First-principles data

- Sr2MgSn8 (P4/mmm): r²SCAN colour CIELAB (L*) 92, colour CIELAB (a*) 0.00, colour CIELAB (b*) 3, colour CIELAB (C*) 3